Computed values

BaMgS2 (P21/c) by r²SCAN+rVV10 -> energy of formation -2.02 eV per atom
Co2Au2Se5 (C2/m) by r²SCAN+rVV10 -> energy of formation -0.23 eV per atom
MnPt2Cu (P4/mmm) by r2SCAN -> energy of formation -0.47 eV per atom
C<sub>12</sub>H<sub>18</sub>ClIrO (P-1) by r²SCAN+rVV10 -> energy of formation -0.18 eV per atom
Ca5Te4Se (I4/m) by SCAN -> energy of formation -1.91 eV per atom
NiSnO<sub>3</sub> (nickel stannate) (Pmn2<sub>1</sub>) by r²SCAN+U+rVV10 -> energy of formation -1.64 eV per atom
O<sub>3</sub>SrTc (Pnma) by r2SCAN -> energy of formation -2.43 eV per atom
Br<sub>8</sub>Hg<sub>2</sub>Ir (C2/m) by r²SCAN+rVV10 -> energy of formation -0.41 eV per atom
C<sub>15</sub>H<sub>17</sub>Cl<sub>2</sub>NO<sub>2</sub> (P-1) by r²SCAN+rVV10 -> energy of formation -0.19 eV per atom
CaAg2Au (P21/c) by r2SCAN -> energy of formation -0.39 eV per atom
YCuSn (P4/nmm) by PBEsol -> energy of formation -0.63 eV per atom
CaIn<sub>2</sub>Mg (Fm-3m) by r2SCAN -> energy of formation -0.38 eV per atom
C<sub>4</sub>HfTa<sub>3</sub> (Cmmm) by r2SCAN -> energy of formation -0.81 eV per atom
Au<sub>2</sub>Cu<sub>3</sub>Pt<sub>2</sub> (C2/m) by r2SCAN -> energy of formation -0.06 eV per atom
In6WO12 (R-3) by LDA (remark: doubtful: it includes the strain energy of another functional's geometry) -> energy of formation -2.14 eV per atom
inverse perovskite InNTi<sub>3</sub> by r2SCAN -> energy of formation -0.98 eV per atom